formula, symmetry, method, result
hexagonal Cu7Rh, P-6m2, MACE-MPA-0 (machine-learned potential), unit cell volume (Z = 1) 108.9 Å³
tetragonal Ga4InN5, I-4m2, DFT-PBEsol, unit cell volume 242.7 Å³; number of formula units Z 2; volume per atom 12.14 Å³